intermetallic MgIrGa<sub>2</sub> (space group P2<sub>1</sub>/c) / DFT (r2SCAN) / mean Bader charge (Mg) 1.60 e / mean Bader charge (Ir) -2.04 e / mean Bader charge (Ga) 0.22 e
calcium nitride (space group R-3c) / DFT (r2SCAN) / volume 18.1 Å³/atom
Pb(SeO<sub>3</sub>)<sub>2</sub> (space group P2<sub>1</sub>/c) / r²SCAN + spin-orbit coupling / undoped Seebeck coefficient (900 K) -782 μV/K
intermetallic W<sub>4</sub>Mo<sub>5</sub>(1 1 0) surface (space group I4/mmm), 20.0 Å slab / hybrid DFT (HSE06) (remark: doubtful) / density of states within about 0.2 eV of the Fermi level 0.445 states/eV per atom
CsRb3KBaMg8Ga8(NO)F48·2H2O (space group P1) / DFT (r2SCAN) / calculated band gap 1.25 eV
Sc2RuGa (space group P4/mmm) / DFT (r2SCAN) / unscreened plasma energy of free electrons 4.82 eV / least unscreened plasma energy over polarisations 4.48 eV / lowest plasmon 13.73 eV / sunlight absorbed by an opaque piece 46 % / daylight through a 10 nm film 23 % / width of hyperbolic range 0.00 eV
tetragonal InGaP<sub>2</sub>(100) [zincblende (110)] on tetragonal BaO<sub>2</sub>(001) / r²SCAN+rVV10 / work of separation 0.499 J/m² / shortest distance across 2.22 Å / interface dipole 1.71 eV
hexagonal NbN(10-10) contact to rhombohedral LiTaO<sub>3</sub>(11-20) / r²SCAN+rVV10 with HSE06 band edges (remark: this method failed a lab check: a barrier's change between two metals on one substrate) / electron barrier 2.12 eV / hole barrier 3.12 eV
silver zinc pyrophosphate (space group P4<sub>2</sub>/mnm) / DFT (r2SCAN) / energy above hull 19 meV/atom / cohesive energy 4.58 eV/atom / density 4.81 g/cm³
cubic Laves phase HfMo<sub>2</sub>(110) contact to cubic TiPtSn(110) / r²SCAN+rVV10 with HSE06 band edges (remark: this method failed a lab check: a barrier's change between two metals on one substrate) / electron barrier 0.85 eV / hole barrier 0.36 eV
CaRuNiGa2 (space group I-4m2), (100) surface, 8.3 Å film / DFT (LDA) / work function 4.16 eV
yttrium iron fluoride (YFeF<sub>6</sub>) (space group R-3) / r²SCAN + spin-orbit coupling / magnetic anisotropy constant -0.089 MJ/m³ / magnetic anisotropy energy -0.071 meV per magnetic atom
intermetallic Fe<sub>3</sub>Ni (space group I4/mmm), cobalt replacing nickel (CoNi), 1 out of 9 / DFT (PBEsol) / net spin moment of the cell 69.77 μB / largest spin moment on one atom 2.513 μB
Si-wadeite (potassium tetrasilicate) / DFT (r2SCAN) / gap slope with pressure 67.7 meV/GPa / calculated gap slope with log volume -6.61 eV / calculated least direct gap slope with log volume -6.13 eV / hydrostatic bulk modulus 97.5 GPa
karrooite (MgTi2O5) (space group Cmcm), interstitial Mg, in the growth that favours it most / r²SCAN with HSE06 band edges (remark: further charges may be stable) / formation energy with Fermi level at valence band top (charge +2) -6.17 eV / formation energy with Fermi level at valence band top (charge +1) -2.18 eV
magnesium arsenide (MgAs<sub>4</sub>) (space group P2<sub>1</sub>/c) / DFT (r2SCAN) / shear modulus 31 GPa / Young's modulus 77 GPa
Ta2Ru5SnB2 (space group P4/mbm) / DFT (r2SCAN) / electrons per atom (filled shells, Ta 5d) 3.7 / band centre from the Fermi level (filled shells, Ta 5d) -3.01 eV / electrons per atom (filled shells, Ru 4d) 7.3 / band centre from the Fermi level (filled shells, Ru 4d) -3.09 eV / electrons per atom (filled shells, Sn 5s) 1.1 / band centre from the Fermi level (filled shells, Sn 5s) -9.07 eV
intermetallic MgZnIn<sub>2</sub> (space group R-3m), at the lattice parameters of AgZnIn<sub>2</sub> / DFT (r2SCAN) (remark: doubtful) / mean Fermi velocity 12.39 10⁵ m/s
Ca<sub>3</sub>V<sub>2</sub>O<sub>3</sub>S<sub>4</sub> (space group P6<sub>3</sub>) / DFT (r2SCAN) / quadrupole coupling size (O) 1.34 MHz / highest NQR line (O) 0.375 MHz
C6H5O3N (space group P21/m) / r²SCAN+rVV10 / formation energy -0.31 eV/atom
orthorhombic PtSi(100) on rhombohedral Ba<sub>3</sub>Nb<sub>2</sub>O<sub>8</sub>(0001) / r²SCAN+rVV10 (remark: this method failed a lab check: work of separation) / work of separation 1.27 J/m²
C<sub>8</sub>H<sub>21</sub>NO<sub>3</sub>Se (space group P-1) / r²SCAN+rVV10 / formation energy -0.29 eV/atom
anti-Ruddlesden–Popper Ca<sub>4</sub>Bi<sub>2</sub>O(001) on a tetragonal Ca<sub>4</sub>As<sub>2</sub>O(001) substrate / r²SCAN+rVV10 with HSE06 band edges / valence offset (film less substrate) 1.76 eV / conduction offset (film less substrate) 0.826 eV
Ba2ScAlTe5 (space group Cmc21) / r²SCAN+rVV10 / rms displacement along one axis at 298 K (Ba) 0.122 Å / rms displacement along one axis at 298 K (Sc) 0.114 Å / rms displacement along one axis at 298 K (Al) 0.119 Å / rms displacement along one axis at 298 K (Te) 0.115 Å
Sr2Ag5Al5 (space group Pmmm) / linear response in PBEsol / electron-phonon coupling λ 0.40
NiMnTe2 (space group P21/c) / r²SCAN+rVV10 / magnetisation 0.40 T / spin polarisation at Fermi level 56 %
lanthanum iridium rhodium arsenide (LaIrRhAs<sub>2</sub>) (space group P4/nmm), (1 0 0)-oriented surface, 8.6 Å slab / vdW-DF-cx / calculated band gap 0.00 eV
Ni<sub>3</sub>Ti<sub>3</sub>Te<sub>2</sub>O<sub>16</sub> (space group Cm) / r²SCAN+U and HSE06 / largest shear thickness coupling k2 3.6 % / largest clamped film e31f 0.61 C/m² / largest harvesting figure 3.6 GPa
rubidium lithium chloride (RbLiCl<sub>2</sub>) (space group P4/nmm) / r²SCAN+D3(BJ) / lowest optical phonon at the zone centre (negative if imaginary) 41.37 cm⁻¹ / mean electronic relative permittivity 2.475 / long-wavelength refractive index (mean over directions) 1.573 / birefringence (extraordinary less ordinary index) -0.015
silver chromium fluoride (AgCrF<sub>6</sub>) (space group P-1) / r²SCAN + spin-orbit coupling / spin magnetisation 0.11 T
Ba<sub>2</sub>Zn<sub>2</sub>ClF<sub>7</sub> (space group P2<sub>1</sub>/m), p-type carriers / r²SCAN + spin-orbit coupling / highest power factor over relaxation time (300 K) 24 ×10¹⁰ W/(m K² s) / highest power factor over relaxation time (600 K) 34 ×10¹⁰ W/(m K² s) / highest power factor over relaxation time (900 K) 35 ×10¹⁰ W/(m K² s)
Sr<sub>2</sub>O(CN<sub>2</sub>) (space group C2/c) / DFT (r2SCAN) / formation energy -1.59 eV/atom